Compound & Symmetry & Method & Result \\
\hline
AgCaP & P4/nmm, No. 129 & r²SCAN & electron DOS effective mass 1.2 m0; conduction band effective density of states N$_{c}$ at 300 K 3.4e+19 cm^-3; energy separation to the next conduction band 0.00 eV; effective hole mass 0.30 m0; valence-band density-of-states effective mass 0.66 m0; effective density of states in the valence band at 300 K 1.3e+19 cm^-3 \\
NaGaSe$_{2}$O$_{8}$ & C2/m, No. 12 & r²SCAN & electron DOS effective mass 0.55 m0; conduction band effective density of states N$_{c}$ at 300 K 1e+19 cm^-3; energy separation to the next conduction band 1.47 eV; effective hole mass 2.3 m0; valence-band density-of-states effective mass 3.2 m0; effective density of states in the valence band at 300 K 1.5e+20 cm^-3 \\
Sr$_{2}$CoCmO$_{6}$ & P$\bar{1}$, No. 2 & r2SCAN+U & electron DOS effective mass 1.2 m0; conduction band effective density of states N$_{c}$ at 300 K 3.2e+19 cm^-3; ΔE to next CB (same spin) 0.10 eV; effective hole mass 1.0 m0; valence-band density-of-states effective mass 2.3 m0; effective density of states in the valence band at 300 K 8.6e+19 cm^-3 \\
Mo$_{2}$GdNaO$_{8}$ & I$\bar{4}$, No. 82 & r²SCAN & electron DOS effective mass 2.5 m0; conduction band effective density of states N$_{c}$ at 300 K 1e+20 cm^-3; ΔE to next CB (same spin) 0.29 eV; separation between E$_{c}$↑ and E$_{c}$↓ 0.09 eV; effective hole mass 3.3 m0; valence-band density-of-states effective mass 4.6 m0 \\
RbTmMo2O8 & C2/c & r²SCAN & electron DOS effective mass 5.0 m0; conduction band effective density of states N$_{c}$ at 300 K 2.8e+20 cm^-3; energy separation to the next conduction band 0.13 eV; effective hole mass 4.6 m0; valence-band density-of-states effective mass 7.2 m0; effective density of states in the valence band at 300 K 4.8e+20 cm^-3 \\
Sn$_{2}$Zr$_{3}$S$_{8}$ & C2/m, No. 12 & r2SCAN+rVV10 & electron DOS effective mass 0.70 m0; conduction band effective density of states N$_{c}$ at 300 K 1.5e+19 cm^-3; energy separation to the next conduction band 0.38 eV; effective hole mass 0.55 m0; valence-band density-of-states effective mass 1.0 m0; effective density of states in the valence band at 300 K 2.6e+19 cm^-3 \\
HgBaCsF$_{6}$ & Imma, No. 74 & r²SCAN & electron DOS effective mass 14 m0; conduction band effective density of states N$_{c}$ at 300 K 1.4e+21 cm^-3; ΔE to next CB (same spin) 3.58 eV; effective hole mass 16 m0; valence-band density-of-states effective mass 16 m0; effective density of states in the valence band at 300 K 1.6e+21 cm^-3 \\
Cu$_{2}$AgCaF$_{8}$ & I$\bar{4}$, No. 82 & r²SCAN & electron DOS effective mass 4.6 m0; conduction band effective density of states N$_{c}$ at 300 K 2.5e+20 cm^-3; ΔE to next CB (same spin) 2.14 eV; separation between E$_{c}$↑ and E$_{c}$↓ 1.26 eV; effective hole mass 44 m0; valence-band density-of-states effective mass 29 m0 \\
BaMg2N2 & I4/mmm & r²SCAN & electron DOS effective mass 1.1 m0; conduction band effective density of states N$_{c}$ at 300 K 2.9e+19 cm^-3; energy separation to the next conduction band 0.15 eV; effective hole mass 1.0 m0; valence-band density-of-states effective mass 2.5 m0; effective density of states in the valence band at 300 K 1e+20 cm^-3 \\
Pb$_{3}$Zn$_{3}$PoO$_{14}$P$_{2}$ & P321, No. 150 & r²SCAN & electron DOS effective mass 14 m0; conduction band effective density of states N$_{c}$ at 300 K 1.2e+21 cm^-3; energy separation to the next conduction band 1.15 eV; effective hole mass 5.8 m0; valence-band density-of-states effective mass 6.7 m0; effective density of states in the valence band at 300 K 4.4e+20 cm^-3 \\
MnSmTeO$_{6}$ & Cc, No. 9 & r2SCAN+U & electron DOS effective mass 6.9 m0; conduction band effective density of states N$_{c}$ at 300 K 4.6e+20 cm^-3; ΔE to next CB (same spin) 0.00 eV; separation between E$_{c}$↑ and E$_{c}$↓ 1.02 eV; effective hole mass 5.0 m0; valence-band density-of-states effective mass 3.2 m0 \\
Ni$_{3}$Mo$_{2}$O$_{11}$Se & P$\bar{1}$, No. 2 & r2SCAN+U & electron DOS effective mass 6.5 m0; conduction band effective density of states N$_{c}$ at 300 K 4.2e+20 cm^-3; ΔE to next CB (same spin) 0.01 eV; separation between E$_{c}$↑ and E$_{c}$↓ 0.10 eV; effective hole mass 3.6 m0; valence-band density-of-states effective mass 3.6 m0 \\
C$_{17}$H$_{14}$N$_{2}$O & P$\bar{1}$, No. 2 & r2SCAN+rVV10 & electron DOS effective mass 5.9 m0; conduction band effective density of states N$_{c}$ at 300 K 3.6e+20 cm^-3; energy separation to the next conduction band 0.02 eV; effective hole mass 16 m0; valence-band density-of-states effective mass 9.5 m0; effective density of states in the valence band at 300 K 7.3e+20 cm^-3 \\
MoIn$_{2}$RbF$_{8}$ & C2/m, No. 12 & r2SCAN+U & electron DOS effective mass 3.1 m0; conduction band effective density of states N$_{c}$ at 300 K 1.4e+20 cm^-3; ΔE to next CB (same spin) 2.16 eV; separation between E$_{c}$↑ and E$_{c}$↓ 0.03 eV; effective hole mass 2.0 m0; valence-band density-of-states effective mass 1.3 m0 \\
C11H11FN2O & P21 & r2SCAN+rVV10 & electron DOS effective mass 6.7 m0; conduction band effective density of states N$_{c}$ at 300 K 4.4e+20 cm^-3; energy separation to the next conduction band 0.12 eV; effective hole mass 8.0 m0; valence-band density-of-states effective mass 9.2 m0; effective density of states in the valence band at 300 K 7e+20 cm^-3 \\
InAu$_{2}$CoO$_{6}$ & C2/c, No. 15 & r2SCAN+U & electron DOS effective mass 2.4 m0; conduction band effective density of states N$_{c}$ at 300 K 9.2e+19 cm^-3; energy separation to the next conduction band 0.20 eV; effective hole mass 2.3 m0; valence-band density-of-states effective mass 4.2 m0; effective density of states in the valence band at 300 K 2.2e+20 cm^-3 \\